Simulation summary

corundum-type Ta2Mg4O9, Li-on-Mg substitution, site 4d at 1/3 2/3 0.31
functional: HSE06
remark: further charges may be stable
(+1/−1) CTL above the VBM: 0.91 eV
(+1/−1) CTL below the CBM: 5.13 eV

ThOSe (P4/nmm), native Se interstitial
functional: HSE06
remark: further charges may be stable
(+2/0) CTL above the VBM: 0.35 eV
(+2/0) CTL below the CBM: 1.26 eV